- SiGe (25% Ge)/SiGe (46.875% Ge) heterojunction (substrate: Si$_{0.75}$Ge$_{0.25}$(001)): HSE06+SOC hole barrier from the first layer into the second -0.221 eV, calculated first layer's gap 1.02 eV, calculated second layer's gap 0.920 eV
- In0.0625Al0.9375Sb/Hg0.4375Cd0.5625Se on GaSb(110): HSE06+SOC hole barrier from the first layer into the second 0.827 eV, calculated first layer's gap 1.340 eV, calculated second layer's gap 0.612 eV
- Sr$_{0.5}$Pb$_{0.5}$TiO$_{3}$/KNbO$_{3}$ heterojunction (substrate: Sr$_{0.5}$Pb$_{0.5}$TiO$_{3}$(001)): a dielectric-dependent hybrid+SOC hole barrier from the first layer into the second 1.022 eV, calculated first layer's gap 2.560 eV, calculated second layer's gap 2.966 eV
- β-Ga2O3/β-AlIn0.5Ga0.5O3 on β-AlIn0.5Ga0.5O3(010): a dielectric-dependent hybrid+SOC (remark: this method failed a lab check: barrier for holes) hole barrier from the first layer into the second 0.0796 eV
- β-Al$_{1.25}$In$_{0.25}$Ga$_{0.5}$O$_{3}$/β-(Al$_{0.25}$Ga$_{0.75}$)$_{2}$O$_{3}$ heterojunction (substrate: β-Ga$_{2}$O$_{3}$(−201)): a dielectric-dependent hybrid+SOC (remark: this method failed a lab check: barrier for holes) hole barrier from the first layer into the second -0.106 eV